Simulation summary

formula  symmetry  method  result
Y3MoC3  Cmcm, no. 63  DFT-r2SCAN  Bader partial charge averaged over Y sites 1.77 e; Bader partial charge averaged over Mo sites 0.55 e; Bader partial charge averaged over C sites -1.95 e
Ta5Rh4Pd  P4/mmm, no. 123  DFT-r2SCAN  Bader partial charge averaged over Ta sites 1.05 e; Bader partial charge averaged over Rh sites -1.07 e; Bader partial charge averaged over Pd sites -0.94 e
Sc2Mg2Cu2AuZn  P-4m2, no. 115  DFT-r2SCAN  Bader partial charge averaged over Sc sites 1.52 e; Bader partial charge averaged over Mg sites 1.56 e; Bader partial charge averaged over Cu sites -1.29 e; Bader partial charge averaged over Au sites -2.09 e; Bader partial charge averaged over Zn sites -1.47 e
Hf2GaSb3  P-4m2  DFT-r2SCAN  Bader partial charge averaged over Hf sites 1.47 e; Bader partial charge averaged over Ga sites -0.34 e; Bader partial charge averaged over Sb sites -0.87 e
Ba2ZrS4  I4/mmm  r²SCAN+rVV10  Bader partial charge averaged over Ba sites 1.53 e; Bader partial charge averaged over Zr sites 2.20 e; Bader partial charge averaged over S sites -1.31 e
Mg14ZnCrO16  Pmmm, no. 47  r²SCAN+U  Bader partial charge averaged over Mg sites 1.74 e; Bader partial charge averaged over Zn sites 1.29 e; Bader partial charge averaged over Cr sites 1.42 e; Bader partial charge averaged over O sites -1.70 e
Pb2In2Si2O9  Pna2_1, no. 33  DFT-r2SCAN  Bader partial charge averaged over Pb sites 1.42 e; Bader partial charge averaged over In sites 2.00 e; Bader partial charge averaged over Si sites 3.31 e; Bader partial charge averaged over O sites -1.49 e
monoclinic Cr3Se4  C2/m, no. 12  DFT-r2SCAN  Bader partial charge averaged over Cr sites 1.20 e; Bader partial charge averaged over Se sites -0.90 e
Ti4Rh5Zn  P4/mmm  DFT-r2SCAN  Bader partial charge averaged over Ti sites 1.48 e; Bader partial charge averaged over Rh sites -1.25 e; Bader partial charge averaged over Zn sites 0.32 e
CuAlS2  P-4m2, no. 115  DFT-r2SCAN  Bader partial charge averaged over Cu sites 0.52 e; Bader partial charge averaged over Al sites 2.33 e; Bader partial charge averaged over S sites -1.43 e
ScHfIn2  Cmmm, no. 65  DFT-r2SCAN  Bader partial charge averaged over Sc sites 1.23 e; Bader partial charge averaged over Hf sites 0.77 e; Bader partial charge averaged over In sites -1.00 e
UOIBr  Pc, no. 7  r²SCAN+rVV10  Bader partial charge averaged over U sites 2.34 e; Bader partial charge averaged over O sites -1.23 e; Bader partial charge averaged over I sites -0.50 e; Bader partial charge averaged over Br sites -0.61 e
La3Au2In4  C2/m  DFT-r2SCAN  Bader partial charge averaged over La sites 1.47 e; Bader partial charge averaged over Au sites -1.35 e; Bader partial charge averaged over In sites -0.43 e
LaCuSb  P-6m2, no. 187  DFT-r2SCAN  Bader partial charge averaged over La sites 1.51 e; Bader partial charge averaged over Cu sites -0.50 e; Bader partial charge averaged over Sb sites -1.01 e
MgInGa2  Cmcm, no. 63  DFT-r2SCAN  Bader partial charge averaged over Mg sites 1.50 e; Bader partial charge averaged over In sites 0.11 e; Bader partial charge averaged over Ga sites -0.81 e
YPtCuGe2  I-4m2  DFT-r2SCAN  Bader partial charge averaged over Y sites 1.75 e; Bader partial charge averaged over Pt sites -1.14 e; Bader partial charge averaged over Cu sites 0.01 e; Bader partial charge averaged over Ge sites -0.31 e